Calculated properties

| Crystal | Symmetry | Case | Functional | Wire-grid polarizer extinction ratio at 365 nm [dB] | TM transmittance of the wire-grid polarizer at 365 nm [%] |
|---|---|---|---|---|---|
| MnCo5Al4 | P4/mmm | - | Meep, on r2SCAN | 26.2 | 65 |
| C40 vanadium disilicide | P6422 | gap: HSE06, wavelength: 365, period: 100, width: 30, height: 150 | Meep, on r2SCAN | 37.5 | 60 |
| Sc3Os3BeGe2 | P-62m | - | Meep, on r2SCAN | 48.0 | 60 |
| YCu3 | Cmcm | - | Meep, on r2SCAN | 23.2 | 65 |
| pyrochlore gadolinium ruthenate | - | - | Meep, on r2SCAN with the gap of HSE06 | 10.5 | 78 |
| YFe2Ge2 | I4/mmm | gap: HSE06, wavelength: 365, period: 100, width: 30, height: 150 | Meep, on r2SCAN | 25.5 | 65 |
| ErMgTl | P-62m | - | Meep, on r2SCAN | 27.2 | 68 |
| BaPdBi | P-6m2 | - | Meep, on r2SCAN | 20.4 | 68 |